Simulation summary

formula  space group  theory  unit-cell volume (hexagonal axes) [Å³]  number of formula units Z
Al₇PAs₄Sb₂  R3m  HSE06 hybrid DFT  1021  3